Computed values

Q: What does r²SCAN give for Ca3Zr2SnN6 (C2/m) (remark: without LO-TO splitting)?
A: The top optical phonon is 613 cm-1.

Q: What does PET-MAD-S 1.6 (machine-learned potential) give for LaAl₂Si₂ (P3̄m1) (+1% biaxial strain parallel to (0001)) (remark: without LO-TO splitting)?
A: The top optical phonon is 353 cm-1.